Calculated properties

| formula | symmetry | theory | resistivity times mean free path along worst axis [×10⁻¹⁶ Ω m²] | spin polarisation of current [%] |
|---|---|---|---|---|
| Cu2Y5Te2 | Cmce, orthorhombic | r2SCAN+rVV10 | 77.6 | -29 |